{"formula": "PdAuAgSn2", "sg": "P3m1", "xc": "OFR2", "unit cell volume [Å³]": 100.9, "number of atoms in the cell": 5}
{"formula": "Sc2Te", "sg": "P6_3mc", "xc": "DFT (PBEsol)", "unit cell volume [Å³]": 151.6, "number of atoms in the cell": 6}
{"formula": "Cs4SnTe2Se2", "sg": "Pnma", "xc": "r2SCAN meta-GGA", "unit cell volume [Å³]": 1710, "number of formula units Z": 4, "volume per atom [Å³]": 47.50}
{"formula": "CrNi5C2N2", "sg": "Cm", "xc": "SevenNet-0 (machine-learned potential)", "remark": "doubtful: it relaxed to a cell whose proportions differ from the given one's by over 8%", "unit cell volume (Z = 2) [Å³]": 187.8}
{"formula": "NaMgRhH6", "sg": "F-43m", "xc": "mBEEF", "unit cell volume (Z = 4) [Å³]": 315.4}
{"formula": "SiO2 (silicon dioxide)", "sg": "C2", "xc": "Tersoff (force field)", "unit cell volume [Å³]": 382.3, "number of atoms in the cell": 24, "volume per atom [Å³]": 15.93}
{"formula": "Cs4Rb4ZnHgBi4", "sg": "C2/m", "xc": "r2SCAN meta-GGA", "unit cell volume [Å³]": 1520, "number of formula units Z": 2}
{"formula": "Al2SiS", "sg": "I-42d", "xc": "DFT (PBEsol)", "unit cell volume [Å³]": 344.2, "number of formula units Z": 4}
{"formula": "BaInAs", "sg": "P3m1", "xc": "PET-MAD-S 1.6 (machine-learned potential)", "unit cell volume (3 atoms) [Å³]": 98.24, "volume per atom [Å³]": 32.75}
{"formula": "CsBi", "sg": "P2_12_12_1", "xc": "r2SCAN+rVV10", "unit cell volume (Z = 8) [Å³]": 788.3}
{"formula": "LaBiO3", "sg": "R3c", "xc": "DFT-LDA", "unit cell volume (hexagonal axes, 30 atoms) [Å³]": 491.9}
{"formula": "BaSrHf2O6", "sg": "Amm2", "xc": "r2SCAN meta-GGA", "unit cell volume [Å³]": 282.5, "number of formula units Z": 2, "volume per atom [Å³]": 14.13}
{"formula": "Na2MgBrClI2", "sg": "Immm", "xc": "DFT-LDA", "unit cell volume [Å³]": 410.4, "number of formula units Z": 2, "volume per atom [Å³]": 29.31}
{"formula": "SrAl2O4 (strontium monoaluminate)", "sg": "P2_1/m", "xc": "r2SCAN meta-GGA", "unit cell volume [Å³]": 155.4, "number of formula units Z": 2}
{"formula": "ZrNiSi2", "sg": "Pmn2_1", "xc": "SevenNet-0 (machine-learned potential)", "unit cell volume (8 atoms) [Å³]": 115.4}
{"formula": "HgPO3Br", "sg": "P2_1", "xc": "r2SCAN+rVV10", "unit cell volume (Z = 2) [Å³]": 214.2}
{"formula": "Ba3Si2As4", "sg": "C2/c", "xc": "r2SCAN+rVV10", "unit cell volume (36 atoms) [Å³]": 1088}
{"formula": "beta-NaFeO2-type lithium gallium sulfide", "xc": "r2SCAN meta-GGA", "unit cell volume [Å³]": 321.0, "number of formula units Z": 4, "volume per atom [Å³]": 20.06}
{"formula": "Cs2CdHfS4", "sg": "Fddd", "xc": "r2SCAN+rVV10", "unit cell volume (64 atoms) [Å³]": 2113, "volume per atom [Å³]": 33.01}
{"formula": "NpOsZn", "sg": "R3m", "xc": "DFT (PBE)", "unit cell volume (hexagonal axes, Z = 12) [Å³]": 650.9}
{"formula": "Os3Ge3As4", "sg": "Im-3m", "xc": "r2SCAN+rVV10", "unit cell volume (40 atoms) [Å³]": 659.6}
{"formula": "CoCuAl", "sg": "Fmmm", "xc": "EAM (force field)", "remark": "doubtful: it relaxed to a cell whose proportions differ from the given one's by over 8%", "unit cell volume (24 atoms) [Å³]": 330.4}
{"formula": "scheelite-type BaMoO4", "sg": "I41/a", "xc": "SevenNet-l3i5 (machine-learned potential)", "unit cell volume [Å³]": 421.2, "number of atoms in the cell": 24}
{"formula": "TiZn6Rh", "sg": "Fm-3m", "xc": "DFT (PBEsol)", "unit cell volume (Z = 4) [Å³]": 442.0}
{"formula": "AgGaP2Se5S", "sg": "P1", "xc": "PBEsol+D3(BJ)", "unit cell volume [Å³]": 211.6, "number of formula units Z": 1}
{"formula": "NaCuO2 (sodium cuprate(III))", "sg": "C2/m", "xc": "HSE06 hybrid DFT", "unit cell volume [Å³]": 274.1, "number of formula units Z": 6}
{"formula": "NbTi5C2N2", "sg": "C2", "xc": "GFN1-xTB (tight binding)", "unit cell volume (20 atoms) [Å³]": 212.4}
{"formula": "MgTi2Ta", "sg": "Cmmm", "xc": "PET-MAD-S 1.6 (machine-learned potential)", "remark": "doubtful: it relaxed to a cell whose proportions differ from the given one's by over 8%", "unit cell volume [Å³]": 149.6, "number of atoms in the cell": 8, "volume per atom [Å³]": 18.70}
{"formula": "ordered Cd0.2Zn0.8S0.2Se0.8", "sg": "R3m", "xc": "DFT (PBE)", "unit cell volume (hexagonal axes) [Å³]": 721.4, "number of atoms in the cell": 30, "volume per atom [Å³]": 24.05}
{"formula": "NpNi4Pt", "sg": "F-43m", "xc": "r2SCAN meta-GGA", "unit cell volume (24 atoms) [Å³]": 325.7, "volume per atom [Å³]": 13.57}
{"formula": "K2CaSnO4", "sg": "P2/m", "xc": "TM", "unit cell volume [Å³]": 120.1, "number of formula units Z": 1, "volume per atom [Å³]": 15.01}
{"formula": "In4Sb", "sg": "P-3m1", "xc": "DFT (PBEsol)", "unit cell volume (5 atoms) [Å³]": 128.3, "volume per atom [Å³]": 25.66}